Computed values

We ran r2SCAN meta-GGA on Sc2SbS (R-3m) and found that its absorption of a small sphere in water (400 to 700 nm) is 17 μm²/μm³ and its absorption of a small sphere in water (700 to 1350 nm) is 10 μm²/μm³.

We ran r2SCAN+SOC on holes in tetragonal platinous sulfide (remark: The undoped crystal's own electrons and holes change the coefficient by 10 μV/K or more up to 10¹⁸ per cm³ at 600 K and up to 10¹⁹ at 900 K, and the second set's often at heavier doping and lower temperature too. Those values, of which some even have their sign reversed, hang on the gap, and on giving electrons and holes the same relaxation time. r2SCAN usually makes a gap too narrow. HSE06 gives these bands a gap of 1.48 eV) and found that its highest power factor over relaxation time (with a coefficient of at least 100 microvolt per K, 300 K) is 16 ×10¹⁰ W/(m K² s).